| formula | space group | case | functional | result |
|---|---|---|---|---|
| Zr2CS MAX phase | P63/mmc | - | PBEsol, harmonic | ω_upper/ω_lower for the first phonon band gap (PBEsol, 1 if none) 1.49; zero-point vibrational energy calculated with PBEsol 57.8 meV/atom; PBEsol vibrational entropy S_vib at 298 K 81.6 J/(mol K) |
| Cd2LuCsTe4 | P3m1, No. 156 | - | PBEsol, harmonic | ω_upper/ω_lower for the first phonon band gap (PBEsol, 1 if none) 1; zero-point vibrational energy calculated with PBEsol 16.8 meV/atom; PBEsol vibrational entropy S_vib at 298 K 396.0 J/(mol K) |
| LaCsO2 | P63/mmc, No. 194 | - | PBEsol, harmonic | ω_upper/ω_lower for the first phonon band gap (PBEsol, 1 if none) 1.04; zero-point vibrational energy calculated with PBEsol 35.4 meV/atom; PBEsol vibrational entropy S_vib at 298 K 133.2 J/(mol K) |
| ThAl2CaO6 | Pmn21, No. 31 | - | PBEsol, harmonic | ω_upper/ω_lower for the first phonon band gap (PBEsol, 1 if none) 1.33; zero-point vibrational energy calculated with PBEsol 71.2 meV/atom; PBEsol vibrational entropy S_vib at 298 K 171 J/(mol K) |
| AlTiZr | P63/mmc, No. 194 | - | PBEsol, harmonic | ω_upper/ω_lower for the first phonon band gap (PBEsol, 1 if none) 1.04; zero-point vibrational energy calculated with PBEsol 37.9 meV/atom; PBEsol vibrational entropy S_vib at 298 K 86.1 J/(mol K); constant-volume heat capacity at 298 K (PBEsol, harmonic approximation) 68.4 J/(mol K) |
| BeZrB | P-6m2, No. 187 | - | PBEsol, harmonic | ω_upper/ω_lower for the first phonon band gap (PBEsol, 1 if none) 1.27; zero-point vibrational energy calculated with PBEsol 77.2 meV/atom; PBEsol vibrational entropy S_vib at 298 K 45.3 J/(mol K); constant-volume heat capacity at 298 K (PBEsol, harmonic approximation) 53.1 J/(mol K) |
| IrSbS | Pca21, No. 29 | element: Sb | PBEsol, harmonic | ω_upper/ω_lower for the first phonon band gap (PBEsol, 1 if none) 1.1; zero-point vibrational energy calculated with PBEsol 39.8 meV/atom; PBEsol vibrational entropy S_vib at 298 K 84.3 J/(mol K); phonon band centre of the Sb sublattice (DFT-PBEsol) 174 cm⁻¹; antimony mean force constant ⟨F⟩ calculated with PBEsol 243 N/m; DFT-PBEsol per-axis ⟨u²⟩^(1/2) of Sb at T = 0 K 0.0303 angstrom |
| Zr3Ge2 | P4/mbm | element: Ge | PBEsol, harmonic | ω_upper/ω_lower for the first phonon band gap (PBEsol, 1 if none) 1; zero-point vibrational energy calculated with PBEsol 32.7 meV/atom; PBEsol vibrational entropy S_vib at 298 K 155.0 J/(mol K); phonon band centre of the Ge sublattice (DFT-PBEsol) 187 cm⁻¹; germanium mean force constant ⟨F⟩ calculated with PBEsol 161 N/m; DFT-PBEsol per-axis ⟨u²⟩^(1/2) of Ge at T = 0 K 0.0371 angstrom |